Simulation summary

| compound | space group | case | functional | energy of Mn⁴⁺'s ²E line from r2SCAN+U [eV] |
|---|---|---|---|---|
| H2O6P2Zr | P-3m1 | - | r2SCAN+U, scaled to measurement | 1.77 |
| wolframite InTaO4 | P2/c | ion: Mn4+, site: In | r2SCAN+U, scaled to measurement | 1.85 |